Simulation summary

InCuSeS in R3m
functional: r²SCAN
modulus of the indium nuclear quadrupole coupling e²Qq/h: 190 MHz
highest-frequency In NQR line: 31.6 MHz
Vzz(Se): 24.5 ×10²¹ V/m²
Se-site field-gradient asymmetry parameter: 0.00
Vzz(S): -4.22 ×10²¹ V/m²
S-site field-gradient asymmetry parameter: 0.00

Mo₂Mn₂NaO₁₀H₃ in C2/m
functional: r2SCAN+U
modulus of the manganese nuclear quadrupole coupling e²Qq/h: 21.4 MHz
highest-frequency Mn NQR line: 6.03 MHz
Vzz(Mo): -3.48 ×10²¹ V/m²
Mo-site field-gradient asymmetry parameter: 0.65
modulus of the molybdenum nuclear quadrupole coupling e²Qq/h: 1.85 MHz
highest-frequency Mo NQR line: 0.519 MHz

NaCu2AsSe4 in I-42m
functional: r²SCAN
modulus of the copper nuclear quadrupole coupling e²Qq/h: 3.67 MHz
highest-frequency Cu NQR line: 1.83 MHz
Vzz(As): 1.27 ×10²¹ V/m²
As-site field-gradient asymmetry parameter: 0.00
modulus of the arsenic nuclear quadrupole coupling e²Qq/h: 9.57 MHz
highest-frequency As NQR line: 4.78 MHz

Nb2Co3Ge in P63/mmc
functional: r²SCAN
modulus of the cobalt nuclear quadrupole coupling e²Qq/h: 32.4 MHz
highest-frequency Co NQR line: 6.91 MHz
Vzz(Ge): 1.01 ×10²¹ V/m²
Ge-site field-gradient asymmetry parameter: 0.00
modulus of the germanium nuclear quadrupole coupling e²Qq/h: 4.76 MHz
highest-frequency Ge NQR line: 0.794 MHz

ScCoIn in Cmcm
functional: r²SCAN
modulus of the cobalt nuclear quadrupole coupling e²Qq/h: 24.5 MHz
highest-frequency Co NQR line: 5.25 MHz
Vzz(In): -9.33 ×10²¹ V/m²
In-site field-gradient asymmetry parameter: 0.38
modulus of the indium nuclear quadrupole coupling e²Qq/h: 174 MHz
highest-frequency In NQR line: 28.7 MHz

2H-InCuO₂ in P6₃/mmc
functional: r²SCAN
modulus of the indium nuclear quadrupole coupling e²Qq/h: 145 MHz
highest-frequency In NQR line: 24.2 MHz
Vzz(O): 1.51 ×10²¹ V/m²
O-site field-gradient asymmetry parameter: 0.00
modulus of the oxygen nuclear quadrupole coupling e²Qq/h: 0.937 MHz
highest-frequency O NQR line: 0.281 MHz

Sn₃Ca₂Sr₅N₂ in Cmmm
functional: r²SCAN
modulus of the nitrogen nuclear quadrupole coupling e²Qq/h: 0.339 MHz
highest-frequency N NQR line: 0.293 MHz

BeCs₂GeTe₄ in Fddd
functional: r2SCAN+rVV10
modulus of the beryllium nuclear quadrupole coupling e²Qq/h: 0.050 MHz
highest-frequency Be NQR line: 0.026 MHz
Vzz(Ge): -1.08 ×10²¹ V/m²
Ge-site field-gradient asymmetry parameter: 0.47
modulus of the germanium nuclear quadrupole coupling e²Qq/h: 5.11 MHz
highest-frequency Ge NQR line: 0.836 MHz

ordered La₃Mg₀.₅Zn₀.₅ in I4/mmm
functional: r²SCAN
modulus of the zinc nuclear quadrupole coupling e²Qq/h: 1.62 MHz
highest-frequency Zn NQR line: 0.486 MHz

Ta₂MnS₅ in Cmcm
functional: r2SCAN+rVV10
modulus of the tantalum nuclear quadrupole coupling e²Qq/h: 635 MHz
highest-frequency Ta NQR line: 133 MHz

NiYbGe in Pnma
functional: r²SCAN
modulus of the germanium nuclear quadrupole coupling e²Qq/h: 27.8 MHz
highest-frequency Ge NQR line: 4.60 MHz

NiCoSi in Pnma
functional: r²SCAN
modulus of the nickel nuclear quadrupole coupling e²Qq/h: 7.86 MHz
highest-frequency Ni NQR line: 4.46 MHz
Vzz(Si): 3.15 ×10²¹ V/m²
Si-site field-gradient asymmetry parameter: 0.00